formula	space group	case	functional	result
RuAsTe	P21/c	temperature: 300	r2SCAN	r2SCAN Boltzmann-transport lattice thermal conductivity κ$_{l}$ along the best-conducting direction at 300 K 23.33 W m⁻¹ K⁻¹; lowest principal lattice thermal conductivity at 300 K from the phonon Boltzmann equation with r2SCAN force constants 20.18 W m⁻¹ K⁻¹; ratio of maximum to minimum directional lattice thermal conductivity at 300 K from the Boltzmann transport equation with the r2SCAN functional 1.16; average lattice thermal conductivity κ$_{L}$ at 300 K without isotope scattering (Boltzmann transport equation, r2SCAN) 24.07 W m⁻¹ K⁻¹; mean fractional phonon linewidth at T = 300 K from r²SCAN Boltzmann transport calculations 0.2 %; relative coherence contribution to the lattice thermal conductivity at 300 K (BTE, r2SCAN) 0.0 %
barium zinc tungstate (Ba$_{2}$ZnWO$_{6}$)	Fm$\bar{3}$m	temperature: 300	r2SCAN	r2SCAN Boltzmann-transport lattice thermal conductivity κ$_{l}$ along the best-conducting direction at 300 K 4.55 W m⁻¹ K⁻¹; lowest principal lattice thermal conductivity at 300 K from the phonon Boltzmann equation with r2SCAN force constants 4.55 W m⁻¹ K⁻¹; ratio of maximum to minimum directional lattice thermal conductivity at 300 K from the Boltzmann transport equation with the r2SCAN functional 1.00; average lattice thermal conductivity κ$_{L}$ at 300 K without isotope scattering (Boltzmann transport equation, r2SCAN) 4.58 W m⁻¹ K⁻¹; mean fractional phonon linewidth ⟨Γ/ω⟩ at T = 300 K from r²SCAN 2.2 %; relative coherence contribution to the lattice thermal conductivity at 300 K (BTE, r2SCAN) 7 %
Li$_{2}$CdSiO$_{4}$	Pnma	temperature: 300	r2SCAN	r2SCAN Boltzmann-transport lattice thermal conductivity κ$_{l}$ along the best-conducting direction at 300 K 8.78 W m⁻¹ K⁻¹; average lattice thermal conductivity κ$_{L}$ at 300 K without isotope scattering (Boltzmann transport equation, r2SCAN) 6.51 W m⁻¹ K⁻¹; four-phonon contribution to the total scattering rate of heat-carrying phonons at 300 K (BTE, r2SCAN) 7 %; Λ$_{50}$ at 300 K (phonon BTE, r2SCAN) 58.9 nm
Sr$_{2}$OI$_{2}$	Ibam	temperature: 300	r²SCAN+rVV10	r2SCAN Boltzmann-transport lattice thermal conductivity κ$_{l}$ along the best-conducting direction at 300 K 1.64 W m⁻¹ K⁻¹; average lattice thermal conductivity κ$_{L}$ at 300 K without isotope scattering (Boltzmann transport equation, r2SCAN) 0.98 W m⁻¹ K⁻¹; four-phonon contribution to the total scattering rate of heat-carrying phonons at 300 K (BTE, r2SCAN) 12 %; Λ$_{50}$ at 300 K (phonon BTE, r2SCAN) 3.5 nm
K4ZnBeO4	I222	temperature: 300	r2SCAN	r2SCAN Boltzmann-transport lattice thermal conductivity κ$_{l}$ along the best-conducting direction at 300 K 2.25 W m⁻¹ K⁻¹; lowest principal lattice thermal conductivity at 300 K from the phonon Boltzmann equation with r2SCAN force constants 1.12 W m⁻¹ K⁻¹; ratio of maximum to minimum directional lattice thermal conductivity at 300 K from the Boltzmann transport equation with the r2SCAN functional 2.01; average lattice thermal conductivity κ$_{L}$ at 300 K without isotope scattering (Boltzmann transport equation, r2SCAN) 1.74 W m⁻¹ K⁻¹; mean fractional phonon linewidth at T = 300 K from r²SCAN Boltzmann transport calculations 4.7 %; Λ$_{50}$ at 300 K (phonon BTE, r2SCAN) 7.3 nm
BePd$_{2}$S$_{3}$	I$\bar{4}$m2	temperature: 300	r2SCAN	r2SCAN Boltzmann-transport lattice thermal conductivity κ$_{l}$ along the best-conducting direction at 300 K 49.63 W m⁻¹ K⁻¹; lowest principal lattice thermal conductivity at 300 K from the phonon Boltzmann equation with r2SCAN force constants 19.97 W m⁻¹ K⁻¹; ratio of maximum to minimum directional lattice thermal conductivity at 300 K from the Boltzmann transport equation with the r2SCAN functional 2.48; average lattice thermal conductivity κ$_{L}$ at 300 K without isotope scattering (Boltzmann transport equation, r2SCAN) 43.20 W m⁻¹ K⁻¹; mean fractional phonon linewidth at T = 300 K from r²SCAN Boltzmann transport calculations 0.4 %; relative coherence contribution to the lattice thermal conductivity at 300 K (BTE, r2SCAN) 0.0 %
TiPtSi	F$\bar{4}$3m	temperature: 300	r2SCAN	r2SCAN Boltzmann-transport lattice thermal conductivity κ$_{l}$ along the best-conducting direction at 300 K 28.95 W m⁻¹ K⁻¹; lowest principal lattice thermal conductivity at 300 K from the phonon Boltzmann equation with r2SCAN force constants 28.95 W m⁻¹ K⁻¹; ratio of maximum to minimum directional lattice thermal conductivity at 300 K from the Boltzmann transport equation with the r2SCAN functional 1.00; average lattice thermal conductivity κ$_{L}$ at 300 K without isotope scattering (Boltzmann transport equation, r2SCAN) 30.28 W m⁻¹ K⁻¹; mean fractional phonon linewidth at T = 300 K from r²SCAN Boltzmann transport calculations 0.4 %; relative coherence contribution to the lattice thermal conductivity at 300 K (BTE, r2SCAN) 1 %